Calculated properties

Calculations on NbRh₂Pt₆ [P4₂/mnm] with DFT-r2SCAN yield a unit cell volume of 271.3 Å³ and a number of atoms in the cell of 18.

Calculations on Pt2Si3 [P63/mmc] with DFT-PBEsol yield a unit cell volume (10 atoms) of 158.0 Å³.

With DFT-r2SCAN, we obtain for indium antimonate (InSbO₄) [P2/c] a unit cell volume (12 atoms) of 145.0 Å³.

With DFT-PBEsol, we obtain for D022 titanium trialuminide [I4/mmm] a unit cell volume (Z = 2) of 124.6 Å³.

With DFT-r2SCAN, we obtain for SrNiSi₂ [Cmcm] a unit cell volume of 292.0 Å³, a number of atoms in the cell of 16 and a volume per atom of 18.25 Å³.

Calculations on Sc2ZnAg [Fm-3m] with LAK yield a unit cell volume of 324.2 Å³ and a number of atoms in the cell of 16.

Calculations on Cu₂HgSnS₂TeSe [Cm] with DFT-HSE06 yield a unit cell volume of 392.2 Å³ and a number of atoms in the cell of 16.

With r2SCANh, we obtain for alpha-Ga₄GeO₈ a unit cell volume (Z = 2) of 279.5 Å³.

Calculations on BaMg₂Si₂O₇ [C2/c] with DFT-r2SCAN yield a unit cell volume of 1264 Å³ and a number of atoms in the cell of 96.

With DFT-HSE06, we obtain for Cd₂HgBeTe₄ [Cm] a unit cell volume of 506.8 Å³ and a number of formula units Z of 2.

Calculations on La₂YBiTe₂ [Imm2] with HSE12 yield a unit cell volume (12 atoms) of 395.5 Å³ and a volume per atom of 32.96 Å³.

Calculations on FePtZnCu [I4̄m2] with DFT-PBEsol yield a unit cell volume (8 atoms) of 102.8 Å³.

Calculations on α-lead tin tetrafluoride with rVV10 yield a unit cell volume (12 atoms) of 196.9 Å³.

Calculations on CsTmSnCl₆ [P312] with r2SCAN+rVV10 yield a unit cell volume of 322.7 Å³ and a number of atoms in the cell of 9.

Calculations on Zn₃In [Pm3̄m] with PET-OMat-S (machine-learned potential) yield a unit cell volume (4 atoms) of 72.38 Å³ and a volume per atom of 18.09 Å³.

With r2SCAN+D3, we obtain for PbTaSe2 [P-6m2] a unit cell volume (4 atoms) of 96.12 Å³.